- tetragonal SrZn2Ge2 in I4/mmm: PBEsol unit-cell volume 199.3 Å³, number of atoms in the cell 10
- B2 AlPd in Pm-3m: PBEsol unit-cell volume 28.17 Å³, number of atoms in the cell 2, volume per atom 14.08 Å³
- rhombohedral NaNGeO in R3m: MACE-MPA-0 (machine-learned potential) unit-cell volume (hexagonal axes, 12 atoms) 247.2 Å³
- orthorhombic Cu2HgGeS2Te2 in Fmm2: HSE06 unit-cell volume (Z = 4) 782.0 Å³, volume per atom 24.44 Å³
- Cd4Sn4PNAs6 in P1: PBEsol unit-cell volume (16 atoms) 411.1 Å³, volume per atom 25.70 Å³
- tetragonal Ti5NbSn2 in P-4m2: r2SCAN unit-cell volume 145.9 Å³, number of atoms in the cell 8, volume per atom 18.24 Å³
- orthorhombic Ba2InSbSe5 in Cmc21: r2SCAN+D4 unit-cell volume 1086 Å³, number of formula units Z 4, volume per atom 30.16 Å³
- Sr2BiCl in R-3m: PBEsol unit-cell volume (hexagonal axes, 12 atoms) 409.5 Å³, volume per atom 34.13 Å³
- tetragonal Sr3Co2S5Cl2 in I4/mmm: rev-vdW-DF2 unit-cell volume (Z = 2) 505.5 Å³, volume per atom 21.06 Å³
- rhombohedral Ca2LiO2Br in R-3m: r2SCAN unit-cell volume (hexagonal axes, Z = 3) 337.9 Å³
- Ac2MnPoO6 in Fm-3m: PBE+U unit-cell volume (Z = 4) 625.6 Å³, volume per atom 15.64 Å³
- orthorhombic In2C3P6 in Cmmm: PBEsol (remark: doubtful: it relaxed to a cell whose proportions differ from the given one's by over 8%) unit-cell volume 429.2 Å³, number of atoms in the cell 22
- hexagonal Lu2NS in P63/mmc: r2SCAN unit-cell volume (8 atoms) 129.9 Å³
- B1 gallium arsenide: r2SCAN+D3(BJ) unit-cell volume (8 atoms) 149.0 Å³
- rhombohedral CsKSn2S3 in R32: r2SCAN+rVV10 unit-cell volume (hexagonal axes, Z = 3) 749.3 Å³, volume per atom 35.68 Å³
- cubic ordered InAs0.25P0.75 in P-43m: PBE unit-cell volume 217.4 Å³, number of atoms in the cell 8